Within PBEsol+DMFT at 600 K with a fixed double counting, CsBaFe4As4 (P4/mmm) (double counting: fixed, kelvin: 600) is found to have a proportion of states on the magnetic ions at the poorer edge of the DMFT band gap, defined as 0 if the gap is absent or set by a broad band of 0.0 %.

Within PBEsol+DMFT at 600 K, orthorhombic CuGeO3 (Pmma) (double counting: following, kelvin: 600) is found to have a proportion of states on the magnetic ions at the poorer edge of the DMFT band gap, defined as 0 if the gap is absent or set by a broad band of 0.0 %.

Within PBEsol+DMFT at 600 K with J = 0.41 eV and a fixed double counting, Zr2FeCoSb2 (P-4m2) (j: 0.41, double counting: fixed, kelvin: 600) is found to have a proportion of states on the magnetic ions at the poorer edge of the DMFT band gap, defined as 0 if the gap is absent or set by a broad band of 0.0 %.

YCo3Ni2 (P6/mmm) (j: 1.1, double counting: fixed, kelvin: 600) was studied in PBEsol+DMFT at 600 K with J = 1.1 eV and a fixed double counting, where its proportion of states on the magnetic ions at the poorer edge of the DMFT band gap, defined as 0 if the gap is absent or set by a broad band equals 0.0 %.

Within PBEsol+DMFT at 600 K with a fixed double counting, ErMnC2 (Amm2) (double counting: fixed, kelvin: 600) (remark: 4f levels left out) is found to have a proportion of states on the magnetic ions at the poorer edge of the DMFT band gap, defined as 0 if the gap is absent or set by a broad band of 0.0 %.

Within PBEsol+DMFT at 1200 K with a fixed double counting, FeCoRuGe (F-43m) (double counting: fixed, kelvin: 1200) is found to have a proportion of states on the magnetic ions at the poorer edge of the DMFT band gap, defined as 0 if the gap is absent or set by a broad band of 0.0 %.

Within PBEsol+DMFT at 600 K, Cr2SiO4 (Fddd) (double counting: following, kelvin: 600) is found to have a proportion of states on the magnetic ions at the poorer edge of the DMFT band gap, defined as 0 if the gap is absent or set by a broad band of 82 %.

Ta3Mn8Al5 (I4/mmm) (double counting: fixed, kelvin: 600) was studied in PBEsol+DMFT at 600 K with a fixed double counting, where its proportion of states on the magnetic ions at the poorer edge of the DMFT band gap, defined as 0 if the gap is absent or set by a broad band equals 0.0 %.

AlB2-type MnB2 (P6/mmm) was studied in PBEsol+DMFT at 600 K with a fixed double counting, where its proportion of states on the magnetic ions at the poorer edge of the DMFT band gap, defined as 0 if the gap is absent or set by a broad band equals 0.0 % and its DMFT average long-lived local moment per Mn atom equals 1.9 μ_B.

Cu2ZnO3 (F222) (double counting: fixed, kelvin: 600) was studied in PBEsol+DMFT at 600 K with no U on the anions and a fixed double counting, where its proportion of states on the magnetic ions at the poorer edge of the DMFT band gap, defined as 0 if the gap is absent or set by a broad band equals 0.0 %.

LiNi3C (Pm-3m) (double counting: fixed, kelvin: 600) was studied in PBEsol+DMFT at 600 K with a fixed double counting, where its proportion of states on the magnetic ions at the poorer edge of the DMFT band gap, defined as 0 if the gap is absent or set by a broad band equals 0.0 %.

NiTi3S6 (R-3) was studied in PBEsol+DMFT at 600 K with a fixed double counting, where its proportion of states on the magnetic ions at the poorer edge of the DMFT band gap, defined as 0 if the gap is absent or set by a broad band equals 0.0 %.